Calculated properties

| compound | space group | method | remark | hydrogen adsorption energy calculated with the RPBE functional [eV] |
|---|---|---|---|---|
| rhombohedral Hf6Zn7 (0001) surface | R-3m | RPBE | - | -0.70 |
| scheelite-type CaWO4 (001) surface | - | RPBE | relaxed again to a volume 8% larger than its try's | 1.35 |